First-principles data

Zr2Sc2MgN5 [Immm, No. 71] (spin-orbit: if heavy) was studied in phonons alone in r2SCAN, at 300 K, where its phonon-limited electrical resistivity at 300 K equals 22.33 μΩ-cm and its electron mean free path λ at 300 K (r2SCAN, with any SOC correction) equals 12.3 nm.